Task: estimate the PBE result for tetragonal CsH4IF4 (I-42m, tetragonal).
Answer: conventional cell volume (20 atoms) 556.2 Å³ and volume per atom 27.81 Å³